Task: estimate the r²SCAN result for VRu3 (space group R-3m, rhombohedral).
Answer: cell volume V (hexagonal axes) 324.2 Å³ and number of formula units Z 6

Q: What does r²SCAN give for ZrPt5P (space group P4/mmm, tetragonal)?
A: The cell volume V (Z = 1) is 111.4 Å³.

Task: estimate the r²SCAN result for Pb4MnS5 (space group Pmmn).
Answer: cell volume V (20 atoms) 527.8 Å³ and volume per atom 26.39 Å³

Q: What does PET-OMat-S (machine-learned potential) give for L12 TiNi3 (space group Pm-3m, cubic)?
A: The cell volume V (4 atoms) is 46.66 Å³ and the volume per atom is 11.67 Å³.